CdBe4S4Se (space group R3m) / DFT-r2SCAN / unit-cell volume (hexagonal axes) 504.5 Å³ / number of atoms in the cell 30
Sc2MgIn (space group Fm-3m) / DFT-r2SCAN / conventional cell volume 357.3 Å³ / number of atoms in the cell 16
CaSb2 (space group P21/m) / DFT-PBEsol / unit cell volume 162.3 Å³ / number of formula units Z 2
CdF2 (space group P42/mnm) / DFT-r2SCAN / unit-cell volume 92.45 Å³ / number of atoms in the cell 6